Calculated properties

- Rh₂BaGe₄S₆ [Pbca]: r²SCAN magnetic moment per formula unit 0.00 μB
- TeS₂ [C2]: r2SCAN+rVV10 magnetic moment per formula unit 0.00 μB
- beta-AlNaO₂: r²SCAN magnetic moment per formula unit 0.00 μB
- GaMoGe [P3₂12]: r²SCAN magnetic moment per formula unit 0.00 μB
- CuTa₈Hf₄C₁₀ [P2/m]: r²SCAN magnetic moment per formula unit 0.00 μB
- Tl2PbSiTe4 [I-42m]: r2SCAN+rVV10 magnetic moment per formula unit 0.00 μB
- TaCoTe [P4/nmm]: r2SCAN+rVV10 (remark: the magnetic order is undecided) magnetic moment per formula unit 0.57 μB
- Fe₃Si [Fm-3m]: r2SCAN+D4 magnetic moment per formula unit 6.5 μB
- NaAuSn [Pnma]: r²SCAN magnetic moment per formula unit 0.00 μB
- VLaN₂ [P4/mmm]: GGA-PBE magnetic moment per formula unit 0.00 μB
- La₂BaSi₂S₂ [R-3m]: r²SCAN magnetic moment per formula unit 0.00 μB
- CuTe2Cl [P21/c]: r²SCAN magnetic moment per formula unit 0.00 μB